Computed values

With r2SCAN, we obtain for tetragonal SrAu2InAl (P4/nmm) a states at the Fermi level of 0.43 per eV per atom.
With r2SCAN, we obtain for La4AgGa2 (R-3m) a calculated band gap of 0.00 eV.
Calculations on P63/mmc Tm (0001) with a P42/mnm RuO2 (100) overlayer with r2SCAN+rVV10 yield a work of separation of 6.37 J/m², a shortest distance across of 2.04 Å and a contact potential of 2.38 eV.
With HSE06 with spin–orbit coupling, we obtain for the In0.6875Al0.25Ga0.0625P/Ge0.875Si0.125 heterojunction on a (110) Ge substrate a hole barrier from the first layer into the second of -0.938 eV, a calculated first layer's gap of 2.029 eV and a calculated second layer's gap of 0.767 eV.
Calculations on orthorhombic ZrSnO4 (Cmmm) with r2SCAN yield a mean longitudinal polar phonon of 78 meV.
With r2SCAN, we obtain for monoclinic CuAsSe (P21/m) a mean distance from the Cu site to its 8 nearest neighbours of 2.798 Å.
With r2SCAN, we obtain for monoclinic BaB2S4 (P21/c) (at 300 K) a cubic forces at classical thermal displacements percent of harmonic of 15, a four phonon percent of heat carrying phonons scattering of 7 and a tunnelling percent of conductivity of 10.
Calculations on a-In$_{19}$Sn$_{13.1}$Ge$_{4.4}$O$_{63.5}$ with r2SCAN+rVV10 (remark: a learned potential made the glass; this method failed its lab check; its conductivities tend to be low) yield a Allen-Feldman thermal conductivity (600 K) of 0.870 W/(m K).
With GW (G0W0 from r2SCAN), we obtain for CaCu2O4 (Pmna) a calculated least direct gap of 2.43 eV, a quasiparticle weight at valence top of 0.65, a quasiparticle weight at conduction bottom of 0.67, a calculated band gap with spin-orbit coupling of 2.32 eV and a calculated least direct gap with spin-orbit coupling of 2.43 eV.
Calculations on the (1 1 0) facet of tetragonal MgNi2O4 (I41/a) (terminated by a half-occupied layer of Mg over O) with r2SCAN yield an outer atoms move out from slab middle (Mg) of -0.72 Å.
With HSE06, we obtain for tetragonal CaCdO2 (P4/mmm) (carriers: electrons) an electron mass in HSE06, in the lightest direction of 0.23 mₑ, an electron mass in HSE06, in the heaviest direction of 0.23 mₑ, an assured density-of-states mass of the electrons in HSE06 of 0.23 mₑ, a complexity factor of the electrons in HSE06 of 1, an assured complexity factor of the electrons in HSE06 of 1 and a least vertical distance from the electrons' band to the next, near its edge, in HSE06, up to 5 eV of 3.96 eV.
Calculations on monoclinic Cs3VO(CO3)(O2)2 (Cm) with r2SCAN yield a refractive indices for light polarised (at θ = 53° from z and φ = 180° from x) of 1.625, a refractive indices for light polarised (along b) of 1.630 and a refractive indices for light polarised (at θ = 37° from z and φ = 0° from x) of 1.636.
With r2SCAN, we obtain for tetragonal Ba2Pt3AgZn4 (P-4m2) a nearest neighbours (Pt–Zn) of 2.58 Å, a nearest neighbours (Ag–Zn) of 2.62 Å and a nearest neighbours (Ba–Zn) of 3.43 Å.
Calculations on GaCrSe3 (Pnma) (at 600 K) with r2SCAN yield a frequency below which heat is carried in 100 nm grains (50%) of 60 cm-1 and a frequency below which heat is carried in 100 nm grains (90%) of 103 cm-1.
With HSE06, we obtain for the (1 0 0) facet of tetragonal CrAl (P4/nmm) (11.9 Å film) a work function of 4.21 eV.
With r2SCAN, we obtain for trigonal AuAgIn2 (P3m1) (at 2 GPa) a lattice constant a of 3.155 Å, a lattice constant c of 9.569 Å, a density of 10.76 g/cm³, a mean distance to the nearest neighbour of 2.890 Å, a shortest distance from In to its first shell of neighbours of 2.908 Å and a longest distance from In to its first shell of neighbours of 3.323 Å.
Calculations on tetragonal La5As4N (I4) with r2SCAN+rVV10 yield an electrons per atom (filled shells, As 4p) of 3.8, a band centre from the valence band top (filled shells, As 4p) of -1.47 eV, an electrons per atom (filled shells, N 2p) of 4.0 and a band centre from the valence band top (filled shells, N 2p) of -1.66 eV.
Calculations on tetragonal Mg2Bi (I4/mmm) with r2SCAN yield an energy of formation of -0.22 eV per atom.
Calculations on a substitutional Mo impurity at the Sc site (Mo_Sc) in rock-salt ScSe (1 in 16) with PBEsol (remark: doubtful) yield a substitution energy of 3.67 eV.
With r2SCAN, we obtain for monoclinic MgCu2SiSe3Te (Cm) a mean electron mass of 0.16 electron masses.
Calculations on a substitutional Sc impurity at the Ga site paired with a H interstitial (Sc_Ga–H_i) in wurtzite GaN (P63mc) with HSE06 yield a metastable transition level above valence band (0/-1) of 1.59 eV and a metastable transition level below conduction band (0/-1) of 1.61 eV.
With r2SCAN+U+rVV10, we obtain for RbMn2Cl5 (Cmcm) a hole mass (along b) of 14 m_e and a hole mass (along c) of 16 m_e.
With r2SCAN+rVV10, we obtain for RbTlGeSeS2 (C2/m) a mean Bader basin volume (Rb) of 28.4 Å³, a mean Bader basin volume (Tl) of 31.7 Å³, a mean Bader basin volume (Ge) of 13.7 Å³, a mean Bader basin volume (Se) of 36.7 Å³ and a mean Bader basin volume (S) of 32.3 Å³.
Calculations on monoclinic CuSbS3 (P21/c) with r2SCAN+rVV10 yield a net moment of 0.00 μB per atom.